Simulation summary

When Ba2MgZn4Ge3 in P-4m2, no. 115 is calculated with r2SCAN, the unit cell volume is 222.0 Å³ and the number of atoms in the cell is 10.

We ran PET-OMat-S (machine-learned potential) on TiAgGe in I4/mmm and found that its unit cell volume is 205.5 Å³ and its number of formula units Z is 4.

When La12Co6In in Im-3, no. 204 is calculated with r2SCAN, the unit cell volume is 1060 Å³ and the number of formula units Z is 2.

When CsNpWO6 in Imma is calculated with r2SCAN+U, the unit cell volume is 628.6 Å³, the number of formula units Z is 4 and the volume per atom is 17.46 Å³.

When BaRuAl4 in Pmma, no. 51 is calculated with r2SCAN, the unit cell volume is 262.0 Å³ and the number of atoms in the cell is 12.

We ran PBEsol on Hf2RuPdP2 in Cm, no. 8 and found that its unit cell volume is 207.4 Å³ and its number of formula units Z is 2.

We ran r2SCAN on PdSbI in P213 and found that its unit cell volume is 317.0 Å³ and its number of atoms in the cell is 12.

We ran r2SCAN+rVV10 on AgGe2SbTe4 in P4/mmm and found that its unit cell volume (Z = 1) is 215.7 Å³ and its volume per atom is 26.96 Å³.

We ran rVV10 on HfSSe in Cm, no. 8 and found that its unit cell volume is 729.2 Å³, its number of atoms in the cell is 30 and its volume per atom is 24.31 Å³.

We ran WC on Heusler ZrCo2Sn in Fm-3m and found that its unit cell volume (16 atoms) is 239.6 Å³.

We ran PET-OMat-S (machine-learned potential) on Fe7Co in Im-3m, no. 229 and found that its unit cell volume (16 atoms) is 183.7 Å³ and its volume per atom is 11.48 Å³.

When MgIn2HfO6 in P-6m2, no. 187 is calculated with SevenNet-l3i5 (machine-learned potential), the unit cell volume (Z = 1) is 130.9 Å³ and the volume per atom is 13.09 Å³.

When rock salt hafnium(III) nitride in Fm-3m, no. 225 is calculated with r2SCAN+D3(BJ)-ATM, the unit cell volume (Z = 4) is 92.18 Å³.

We ran r2SCANh on Ag8BiCd16Al7S32 in I-42m, no. 121 and found that its unit cell volume is 3025 Å³ and its number of formula units Z is 2.

When CoMo3Sb4O4F36 in P1 is calculated with r2SCAN+U+rVV10, the unit cell volume is 669.1 Å³ and the number of formula units Z is 1.

We ran r2SCAN on Pd14CuGa in Amm2, no. 38 and found that its unit cell volume (32 atoms) is 470.4 Å³.